DFT results

When free holes in defect chalcopyrite zinc aluminum selenide is calculated with r2SCAN + SOC, the highest power factor over relaxation time (300 K) is 18 ×10¹⁰ W/(m K² s), the highest power factor over relaxation time (600 K) is 42 ×10¹⁰ W/(m K² s) and the highest power factor over relaxation time (900 K) is 54 ×10¹⁰ W/(m K² s).
When electrons as charge carriers in IrBiAs (iridium bismuth arsenide) in P2_1/c is calculated with r2SCAN + SOC (remark: The undoped crystal's own electrons and holes change the coefficient by 10 μV/K or more up to 10¹⁹ per cm³ at 300 K, up to 10¹⁹ at 600 K and up to 10²⁰ at 900 K, and the second set's often at heavier doping and lower temperature too. Those values, of which some even have their sign reversed, hang on the gap, and on giving electrons and holes the same relaxation time. r2SCAN usually makes a gap too narrow. HSE06 gives these bands a gap of 0.35 eV), the highest power factor over relaxation time (with a coefficient of at least 100 microvolt per K, 300 K) is 5.7 ×10¹⁰ W/(m K² s) and the highest power factor over relaxation time (with a coefficient of at least 100 microvolt per K, 600 K) is 22 ×10¹⁰ W/(m K² s).
When free holes in Tl2Pt2O7 (thallium platinum oxide) in Fd-3m is calculated with HSE06 + SOC, the highest power factor over relaxation time (300 K) is 4.4 ×10¹⁰ W/(m K² s), the highest power factor over relaxation time (600 K) is 12 ×10¹⁰ W/(m K² s) and the highest power factor over relaxation time (900 K) is 21 ×10¹⁰ W/(m K² s).
We ran HSE06 + SOC on free holes in thallium bismuth telluride in R-3m and found that its highest power factor over relaxation time (300 K) is 13 ×10¹⁰ W/(m K² s), its highest power factor over relaxation time (600 K) is 45 ×10¹⁰ W/(m K² s) and its highest power factor over relaxation time (900 K) is 87 ×10¹⁰ W/(m K² s).
When free holes in KNdPdO3 (potassium neodymium palladium oxide) in C2/m is calculated with HSE06 hybrid DFT, the highest power factor over relaxation time (300 K) is 21 ×10¹⁰ W/(m K² s), the highest power factor over relaxation time (600 K) is 32 ×10¹⁰ W/(m K² s) and the highest power factor over relaxation time (900 K) is 38 ×10¹⁰ W/(m K² s).
We ran r2SCAN + SOC on electrons as charge carriers in beta-stannous pyrophosphate and found that its highest power factor over relaxation time (300 K) is 4.2 ×10¹⁰ W/(m K² s), its highest power factor over relaxation time (600 K) is 9.2 ×10¹⁰ W/(m K² s) and its highest power factor over relaxation time (900 K) is 12 ×10¹⁰ W/(m K² s).
When electrons as charge carriers in Ba4ZrTi3O12 (barium zirconium titanium oxide) in I4mm is calculated with HSE06 + SOC, the highest power factor over relaxation time (300 K) is 9.1 ×10¹⁰ W/(m K² s), the highest power factor over relaxation time (600 K) is 33 ×10¹⁰ W/(m K² s) and the highest power factor over relaxation time (900 K) is 62 ×10¹⁰ W/(m K² s).
When electrons as charge carriers in NaPb2IO6 in P2_1/c is calculated with r2SCAN + SOC, the highest power factor over relaxation time (300 K) is 4.6 ×10¹⁰ W/(m K² s), the highest power factor over relaxation time (600 K) is 13 ×10¹⁰ W/(m K² s) and the highest power factor over relaxation time (900 K) is 19 ×10¹⁰ W/(m K² s).